First-principles data

formula	symmetry	theory	result
fcc Ir	Fm-3m	LDA	cell volume (4 atoms) 55.05 Å³
ordered Ge0.75Si0.25	R-3m, No. 166	r²SCAN	unit cell volume (hexagonal axes, 24 atoms) 519.4 Å³
KW5ReAsTe7	Pm, No. 6	r²SCAN	unit cell volume (Z = 1) 441.3 Å³
Rb2CaCl2I2	I4/mmm, No. 139	r²SCAN	volume of the unit cell (Z = 2) 537.8 Å³; volume per atom 38.41 Å³
TiRu6Rh	Fm-3m, No. 225	GGA-PBEsol	cell volume (32 atoms) 433.7 Å³
YSc2Ir	Pnma, No. 62	r²SCAN	volume of the unit cell 371.5 Å³; number of atoms in the cell 16
C18H10Cl2O2S2	P-1, No. 2	PET-MAD-S 1.6+D3(BJ) (machine-learned potential)	unit cell volume 378.8 Å³; number of formula units Z 1; volume per atom 11.14 Å³
Hf4WC5	R-3m, No. 166	GGA-PBEsol	conventional cell volume (hexagonal axes, 30 atoms) 352.2 Å³; volume per atom 11.74 Å³